DFT results

MoSe2 [P63mc] by r2SCAN+rVV10 => formation energy -0.8 eV atom⁻¹; vs measured: MoSe2 (P63/mmc): formation enthalpy -234.4 kJ/mol (298 K, fluorine combustion calorimetry)
CoPtNi₅ [No. 160] by MACE-MPA-0 (machine-learned potential) => formation energy 0.0 eV atom⁻¹
MgCd₄S₃Te₂ [No. 160] by DFT (r2SCAN) => formation energy -0.8 eV atom⁻¹
Ba₄SnSb [No. 141] by r2SCAN+rVV10 => formation energy -0.9 eV atom⁻¹
BeZnSnGeP₄ [No. 82] by DFT (r2SCAN) => formation energy -0.3 eV atom⁻¹
BaSr₂CdTe₄ [No. 65] by DFT (r2SCAN) => formation energy -1.6 eV atom⁻¹
La4NiRu2Si [Pm] by r2SCAN+rVV10 => formation energy -0.4 eV atom⁻¹
Pb₃SiGe₄ [No. 25] by hybrid DFT (HSE06) => formation energy 0.2 eV atom⁻¹
FeTi₄S₈ [No. 12] by DFT (r2SCAN) => formation energy -1.4 eV atom⁻¹
LiCu₂O₃ [No. 9] by DFT (r2SCAN) => formation energy -1.1 eV atom⁻¹
HfIr₂Cu [No. 123] by DFT (r2SCAN) => formation energy -0.6 eV atom⁻¹
La₁₂RuIr₆ [No. 148] by DFT (r2SCAN) => formation energy -0.7 eV atom⁻¹
ScLaSe₃ [No. 11] by DFT (PBEsol) => formation energy -1.8 eV atom⁻¹
Ag₄Cd₄Ga₃AlTe₆Se₆ [No. 3] by DFT (r2SCAN) => formation energy -0.5 eV atom⁻¹
Mg₄ZnSe₅ [No. 82] by r2SCAN+rVV10 => formation energy -1.3 eV atom⁻¹
Zr₃Ti₃Sn₂Ga [No. 189] by DFT (r2SCAN) => formation energy -0.6 eV atom⁻¹
Li2B5C2N3 [C2221] by DFT (r2SCAN) => formation energy -0.9 eV atom⁻¹
ZnHgO₂ [No. 15] by DFT (PBEsol) => formation energy -0.8 eV atom⁻¹
BaSr2Al2SnO9 [P-3m1] by MACE-MPA-0 (machine-learned potential) => formation energy -2.6 eV atom⁻¹
cubic double perovskite Ba₂MgWO₆ by DFT (r2SCAN) => formation energy -3.0 eV atom⁻¹
Na₂CdGe₂S₆ [No. 9] by rVV10 => formation energy -0.7 eV atom⁻¹
Sc₆Sn₂O [No. 225] by DFT (r2SCAN) => formation energy -1.1 eV atom⁻¹
K3RuNb2O6(BO3)2 [Ima2] by DFT (r2SCAN) => formation energy -2.4 eV atom⁻¹
Cr2S2ClI [Pmm2] by hybrid DFT (HSE06) (remark: doubtful: it includes the strain energy of another functional's geometry) => formation energy -1.0 eV atom⁻¹